Simulation summary

Q: What does r²SCAN give for Rh12Hf4P in Im-3m, #229?
A: The average volume per atom is 15.1 Å3/atom.

Q: What does r2SCAN+rVV10 give for Pnma LaRhO3(100) on Fm-3m Xe(110)?
A: The work of separation (WoS) is 0.194 J/m2, the shortest interfacial contact distance is 3.39 Å and the interfacial dipole shift is 0.309 eV.

Q: What does r²SCAN give for CuCa2O2F2 in I4/mmm, #139?
A: The ΔE_hull is 13 meV/atom, the cohesive energy of the solid is 5.17 eV per atom and the mass density is 4.09 g/cm3.

Q: What does r2SCAN+rVV10 give for DySm2Cs3Se6 in C2/m, #12?
A: The m_e*[100] is 0.43 m_0, the electron mass parallel to the b-axis is 0.44 m_0 and the effective mass of electrons along the ab-plane normal is 0.58 m_0.

Q: What does r2SCAN with HSE06 band edges give for an oxygen atom occupying a nitrogen lattice site in cadmium germanium nitride in I-42d, #122?
A: The (+1/0) defect level above the top of the valence band is 2.01 eV and the (+1/0) defect level below the bottom of the conduction band is 0.02 eV.

Q: What does r²SCAN give for V2CrNa2Se6 in C2/m, #12?
A: The absolute value of eQV_zz/h at the chromium nucleus is 9.23 MHz, the highest NQR transition frequency for Cr is 4.65 MHz, the V_zz(V) is -2.87 ×10²¹ V/m², the vanadium electric field gradient (EFG) asymmetry parameter is 0.92, the absolute value of eQV_zz/h at the vanadium nucleus is 3.61 MHz and the highest NQR transition frequency for V is 0.704 MHz.

Q: What does r2SCAN shifted to the HSE06 gap give for Au3Na2RbP2 in R-3m, #166?
A: The theoretical offset of the absorption onset above the band gap is 0.27 eV, the lowest photon energy with direct absorption coefficient α_dir ≥ 10 μm⁻¹ is 1.53 eV, the direct-transition absorption coefficient α(589 nm) is 37 per μm and the ideal solar conversion efficiency of a 0.5 micron thick PV cell without phonon-assisted absorption is 21.7 %.

Q: What does r²SCAN give for Sc6Zn2CO in Fm-3m?
A: The wavelength of the dip in reflectivity is 400 nm and the dip reflectance is 39 %.

Task: estimate the r²SCAN result for the CoZrSi(201) surface in Pnma, #62.
Answer: surface energy γ 2.21 J/m2

Task: estimate the r²SCAN result for Zn3LiRbO4 in Cm, #8.
Answer: absolute value of eQV_zz/h at the lithium nucleus 0.281 MHz and highest NQR transition frequency for Li 0.145 MHz

Task: estimate the HSE result for yttrium tantalate in Cmc2_1, #36.
Answer: theoretical bandgap 5.08 eV
Measurements on YTaO4 (phase not stated) find an optical gap of 5.0 eV (luminescence excitation spectrum).

Task: estimate the Meep, on r2SCAN result for Ga2Co5Fe in I4/mmm, #139.
Answer: extinction ratio of the wire-grid polariser at a wavelength of 365 nm 24.1 dB and wire grid polarizer transmission (365 nm) 65 %

Q: What does r²SCAN give for tin dissolved at low concentration in delta-tantalum nitride (remark: it replaces Ta; with a chemical potential of -0.6 eV for the replaced atom)?
A: The heat of solution ΔH_sol from the pure element is 3.29 eV.

Q: What does r²SCAN give for LaY2Mg3RhIr2 in Amm2?
A: The real part of the dielectric constant at a wavelength of 633 nm is 0.18 and the Im(ε) at 633 nm is 19.

Q: What does PET-MAD-S 1.6 (machine-learned potential) give for Cs5H3F2 in C2/m, #12 (remark: without LO-TO splitting)?
A: The highest phonon wavenumber at q = 0 (without LO–TO splitting) is 664 cm⁻¹.

Q: What does r2SCAN+D3(BJ) give for C8H12O4 in P-1, #2 (at 4 GPa) (remark: doubtful)?
A: The harmonic mean of the directional hole effective masses is 2.031 m_0.

Q: What does r²SCAN give for RuSm2Ge2 in C2/m, #12?
A: The Sm 5d projected DOS at the Fermi level (states/eV per Sm atom) is 0.75, the Ru 4d projected DOS at the Fermi level (states/eV per Ru atom) is 0.65, the Ge 4s projected DOS at the Fermi level (states/eV per Ge atom) is 0.022 and the Ge 4p projected DOS at the Fermi level (states/eV per Ge atom) is 0.22.

Q: What does EAM (force field) give for Ni5Fe4 in I4/mmm, #139?
A: The minimum optical phonon frequency ω_min at the Γ point (imaginary modes negative) is 151.9 cm⁻¹.

Task: estimate the PBEsol with the coupling to phonons result for Pd5La in P6/mmm, #191.
Answer: linear specific heat coefficient 21.49 mJ/(mol K²)

Task: estimate the HSE result for PbCsO6I in P312, #149 (at 20 GPa).
Answer: theoretical bandgap 2.64 eV

Q: What does r²SCAN give for BiIn5 in C2/m, #12?
A: The plasma frequency ω_p is 7.61 eV, the Fermi-surface rms average of v_F is 11.6 ×10⁵ m/s, the figure of merit ρ_0λ is 10.2 ×10⁻¹⁶ Ω m², the minimum plasma energy ħω_p is 7.10 eV, the largest principal value of ω_p is 8.20 eV and the ρ_0λ along the best axis is 8.82 ×10⁻¹⁶ Ω m².

Q: What does HISS give for manganese aluminum in P4/mmm, #123?
A: The magnetic moment is 1.89 μ_B/atom.

Q: What does r2SCAN+SOC give for ZnCoRbH6 in P312, #149?
A: The spin splitting of the valence band is 38 meV and the conduction-band spin splitting Δ_c is 2 meV.

Q: What does r2SCAN+SOC give for Ba5N2S2 in C2/m?
A: The average volume per atom is 30.0 Å3/atom.

Task: estimate the HSE result for Al2PbMn in I4/mmm, #139.
Answer: E_f 0.19 eV per atom

Task: estimate the r2SCAN+rVV10 result for olivine-type sodium tetrafluoroberyllate.
Answer: mass density 2.58 g/cm3, decomposition energy (negative if stable) -25 meV/atom and cohesive energy of the solid 4.66 eV per atom
Experimentally, it has a density of 2.48 g/cm³ (γ (orthorhombic)).

Q: What does r2SCAN+rVV10 give for C28H22Cl4O4 in P-1?
A: The C 2p electron count per atom (filled states) is 2.7, the occupied C 2p band centre relative to the VBM is -5.36 eV, the H 1s electron count per atom (filled states) is 0.6, the occupied H 1s band centre relative to the VBM is -5.76 eV, the O 2p electron count per atom (filled states) is 4.6 and the occupied O 2p band centre relative to the VBM is -4.51 eV.

Task: estimate the r²SCAN result for RaCuSF in P4/nmm.
Answer: ΔE_hull 17 meV/atom, cohesive energy of the solid 4.49 eV per atom, mass density 6.99 g/cm3 and formation energy with SOC -2.189 eV per atom

Q: What does r²SCAN give for Ag12Pt3Ga in Im-3m, #229?
A: The mass density is 12.11 g/cm3, the average nearest-neighbor distance ⟨d_NN⟩ is 2.869 Å, the a-axis lattice constant is 8.116 Å, the average nearest-neighbor distance around Pt (CN = 12) is 2.870 Å and the average nearest-neighbor distance around Ga (CN = 12) is 2.869 Å.

Q: What does GGA-PBEsol give for BiCu2In in Pm, #6 (at 8 GPa)?
A: The average volume per atom is 17.3 Å3/atom.

Task: estimate the r²SCAN result for the Co7Fe(110) surface in Im-3m, #229.
Answer: surface energy γ 2.48 J/m2

Q: What does r²SCAN give for Mn2HoSi2 in I4/mmm, #139?
A: The C_abs/V of a small sphere in water (400–700 nm) is 15 μm²/μm³ and the C_abs/V of a small sphere in water (700–1350 nm) is 5.2 μm²/μm³.